First-principles data

At the HSE06 level, SrMgIn2Zn2 [P-3m1] shows a unit cell volume (6 atoms) of 145.7 Å³ and a volume per atom of 24.28 Å³.
According to HSE06, Cu2I4BrCl [Pm] has a unit cell volume (8 atoms) of 262.5 Å³ and a volume per atom of 32.81 Å³.
According to r2SCAN, Li3PS4 [I-42m] has a unit cell volume of 312.6 Å³ and a number of atoms in the cell of 16.
According to r2SCAN, YAlCO [P6_3mc] has a unit cell volume of 107.0 Å³, a number of formula units Z of 2 and a volume per atom of 13.38 Å³.